First-principles data

largely disordered CuHf on amorphous ZrO2 with 2 O/nm² between them
functional: r2SCAN
remark: a learned potential made the glass
vacuum work function of the electrode cleaved from the insulator: 3.848 eV
work per unit area to separate the interface without relaxation: 4.159 J m-2